Calculated properties

orthorhombic Ag₈HfZr₃ (Immm) (on the lattice of HfZr3Pd8) was studied in DFT-PBEsol, where its minimum optical phonon frequency ω_min at the Γ point (imaginary modes negative) equals -39.41 cm⁻¹.
orthorhombic CNTiW (Pmn2₁) was studied in PET-OMAD-S (machine-learned potential), where its minimum optical phonon frequency ω_min at the Γ point (imaginary modes negative) equals 161.4 cm⁻¹.
Within DFT-PBEsol, tetragonal Au₂PtZn (I4̄m2) is found to have a minimum optical phonon frequency ω_min at the Γ point (imaginary modes negative) of 85.45 cm⁻¹.
Within SevenNet-l3i5 (machine-learned potential), tetragonal O₄PbZr (I4̄m2) is found to have a minimum optical phonon frequency ω_min at the Γ point (imaginary modes negative) of 105.7 cm⁻¹.